At the r2SCAN+rVV10 level, Rb₃TeSe₂ (P6̄2m) (remark: or more) shows an effective electron mass m_n* in the direction of largest mass of 50 mₑ.